A hafnium–vacancy defect pair (HfSi–VSi) in alpha-quartz SiO2 was studied in HSE06 (remark: the host may rearrange around Hf_Si–v_Si(-1); Hf_Si–v_Si can rearrange into a lower defect), where its metastable (1−/2−) double acceptor level above the valence band equals 5.95 eV and its metastable (1−/2−) double acceptor level below the conduction band equals 1.83 eV.